Experimentally, Al2Ca (Fd-3m) has a density of 2.405 g/cm³ (X-ray density). Calculations on hexagonal Al₂Ca [No. 194] with r²SCAN yield an E above hull of 36 meV per atom, a cohesive energy per atom of 3.42 eV per atom, a N(EF) of 0.14 per eV per atom, a band value of the electronic specific heat coefficient of 1.02 mJ/(mol K²) and a theoretical density of 2.30 g/cm3.
Calculations on a slab cut parallel to the (0001) plane of CoNi₂ (roughly 12 Å in thickness, corresponding to a {111} face of the cubic parent) with PBEsol+DMFT yield a γ of 68.67 mJ/(mol K²).
With r²SCAN, we obtain for tetragonal FeSb₅Zr₁₀ [No. 97] an E above hull of 2 meV per atom, a cohesive energy per atom of 5.35 eV per atom, a N(EF) of 0.66 per eV per atom, a band value of the electronic specific heat coefficient of 25.0 mJ/(mol K²), a theoretical density of 7.55 g/cm3 and a DFT+SOC formation energy of -0.703 eV per atom.
With r²SCAN, we obtain for Ti5Ru6In [Immm] an E above hull of 3 meV per atom, a cohesive energy per atom of 6.02 eV per atom, a N(EF) of 0.26 per eV per atom, a band value of the electronic specific heat coefficient of 7.2 mJ/(mol K²) and a theoretical density of 9.02 g/cm3.
Calculations on monoclinic BiGePd [No. 12] with r²SCAN yield an E above hull of 110 meV per atom, a cohesive energy per atom of 3.59 eV per atom, a N(EF) of 0.34 per eV per atom, a band value of the electronic specific heat coefficient of 2.43 mJ/(mol K²), a theoretical density of 9.59 g/cm3 and a DFT+SOC formation energy of -0.149 eV per atom.
With r²SCAN+rVV10, we obtain for BaIrAuBi2 [P21/m] an E above hull of 109 meV per atom, a cohesive energy per atom of 4.21 eV per atom, a N(EF) of 0.47 per eV per atom, a band value of the electronic specific heat coefficient of 5.50 mJ/(mol K²), a theoretical density of 11.87 g/cm3 and a DFT+SOC formation energy of -0.405 eV per atom.
With r²SCAN, we obtain for hexagonal Ag₂GdZn₃ [No. 191] an E above hull of 9 meV per atom, a cohesive energy per atom of 2.62 eV per atom, a N(EF) of 0.44 per eV per atom, a band value of the electronic specific heat coefficient of 6.24 mJ/(mol K²) and a theoretical density of 8.69 g/cm3.
With r²SCAN, we obtain for rhombohedral Mn₉W₂Zr [No. 166] an E above hull of 158 meV per atom, a cohesive energy per atom of 4.11 eV per atom, a N(EF) of 0.92 per eV per atom, a band value of the electronic specific heat coefficient of 25.9 mJ/(mol K²), a theoretical density of 9.48 g/cm3 and a DFT+SOC formation energy of 0.117 eV per atom.
With PBEsol+DMFT, we obtain for the (112̄0) facet of hexagonal GeMoRu [No. 187] (film 8.4 angstroms in thickness) a γ of 9.069 mJ/(mol K²).
With r²SCAN+rVV10, we obtain for monoclinic LaSe₃Zr [No. 12] an E above hull of 110 meV per atom, a cohesive energy per atom of 5.55 eV per atom, a N(EF) of 0.34 per eV per atom, a band value of the electronic specific heat coefficient of 4.05 mJ/(mol K²) and a theoretical density of 6.02 g/cm3.
With r²SCAN, we obtain for tetragonal CoHf₂N₂ [No. 139] an E above hull of 0.0 meV per atom, a cohesive energy per atom of 6.96 eV per atom, a N(EF) of 0.18 per eV per atom, a band value of the electronic specific heat coefficient of 2.15 mJ/(mol K²), a theoretical density of 12.64 g/cm3 and a DFT+SOC formation energy of -1.552 eV per atom.
With r²SCAN, we obtain for orthorhombic Co₃Pt₄Rh [No. 51] an E above hull of 26 meV per atom, a cohesive energy per atom of 5.39 eV per atom, a N(EF) of 0.80 per eV per atom, a band value of the electronic specific heat coefficient of 15.12 mJ/(mol K²), a theoretical density of 15.98 g/cm3 and a DFT+SOC formation energy of -0.093 eV per atom.
Calculations on monoclinic Cu₂Hf₄Zn₅ [No. 10] with r²SCAN yield an E above hull of 121 meV per atom, a cohesive energy per atom of 3.83 eV per atom, a N(EF) of 0.64 per eV per atom, a band value of the electronic specific heat coefficient of 16.6 mJ/(mol K²), a theoretical density of 10.49 g/cm3 and a DFT+SOC formation energy of -0.143 eV per atom.
Calculations on orthorhombic Mo₂NiRh [No. 47] with PET-OMAD-S (machine-learned potential) yield a lowest optical phonon frequency at Γ (imaginary shown as negative) of 108.5 cm⁻¹, an average linear thermal expansion coefficient at 300 K of 8.566 ppm/°C, a Grüneisen coefficient at a temperature of 300 K of 2.239, a constant-pressure heat capacity at 300 K of 95.44 J/(mol K) and an entropy at 298.15 K of 123.28 J/(mol K).
When WB (I41/amd) is measured, the Sommerfeld coefficient is 2.12 mJ/(mol K²). With r²SCAN, we obtain for tetragonal tungsten monoboride a SC gap of 0.19 meV, a relative variation of the superconducting energy gap Δ of 48 %, a λL of 40 nm, a coherence length in the superconducting state of 530 nm, an electronic specific heat coefficient γ including electron-phonon enhancement of 1.9 mJ/(K² mol of formula units) and an electronic density of states N(EF) for both spin directions of 0.28 per eV per atom.
Calculations on HoPdSn [Pnma] with r²SCAN (remark: 4f levels left out) yield an E above hull of 10 meV per atom, a N(EF) of 0.41 per eV per atom, a band value of the electronic specific heat coefficient of 2.91 mJ/(mol K²), a theoretical density of 9.95 g/cm3 and a DFT+SOC formation energy of -0.976 eV per atom.